Computed values

Formula  Space group  System  Theory  Remark  Result
Sr2LaTaO6  P21/c  Ta_La⁰, 40 atoms/cell  mBEEF  doubtful: the moment doesn't fit the electron count, so bands are partly filled on this k-mesh  net spin magnetic moment per cell 0.884 Bohr magnetons; largest local magnetic moment (spin contribution) 0.552 Bohr magnetons
La2FeB10  Pbam  -  DFT-r2SCAN  -  calculated band-gap energy 0.00 eV
Ba8PbGeP2  P4/mmm  2/2 SL  HSEsol  -  near-Fermi-level density of states (DOS, window half-width ≈ 0.4 eV) 0.465 states/eV per atom
ZrP2S6  P42/m  -  DFT-r2SCAN  -  K/μ 1.73; speed of longitudinal sound waves 4.16 km s⁻¹; shear sound velocity 2.37 km s⁻¹; Debye velocity 2.64 km s⁻¹; Debye temperature TD 270 K; amorphous limit of the lattice thermal conductivity 0.59 W/(m K)
Pd4Ag3  R-3m  -  revTPSS  -  total magnetic moment per atom 0.00 Bohr magnetons per atom
C20H20F4N8O10  P-1  -  r²SCAN+rVV10  -  n(C 2p) per atom summed over filled states 2.2; occupied C 2p band centre relative to the VBM -5.79 eV; n(H 1s) per atom summed over filled states 0.6; occupied H 1s band centre relative to the VBM -6.21 eV; n(O 2p) per atom summed over filled states 4.6; occupied O 2p band centre relative to the VBM -3.38 eV
Ir2MoAl  P4/mmm  193Ir Mössbauer effect  DFT-r2SCAN  -  Ir Mössbauer isomer shift with respect to iridium metal 0.49 mm/s
struvite (NH4MgPO4·6H2O)  -  -  r²SCAN+rVV10  -  absolute value of eQV_zz/h at the magnesium nucleus 3.77 MHz; frequency of the uppermost Mg NQR line 1.09 MHz; phosphorus electric field gradient (Vzz) 0.25 ×10²¹ V/m²; EFG asymmetry parameter η at the P site 0.19
Tl2GaCrO6  C2/m  -  DFT-r2SCAN  -  first-neighbor distance r(Ga–O) 1.96 Å; first-neighbor distance r(Cr–O) 1.97 Å; first-neighbor distance r(Tl–O) 2.12 Å
Ba7IrAu3  Cm  -  DFT-r2SCAN  -  plasma frequency ωp 1.41 eV; r.m.s. Fermi speed 2.31 ×10⁵ m/s; lowest plasma frequency ωp 1.27 eV; ωp,max 1.63 eV
Ti5Se4  I4/m  -  DFT-r2SCAN  -  density ρ 5.55 g cm⁻³
CsHgHF6  Cm  -  DFT-r2SCAN  -  density of states effective mass for electrons 13 m_e; CB effective density of states at 300 K 1.2e+21 cm⁻³; energy difference between the first and second conduction bands 4.86 eV; hole effective mass 1.9 m_e; valence band DOS mass 8.7 m_e; effective density of states in the valence band at 300 K 6.4e+20 cm⁻³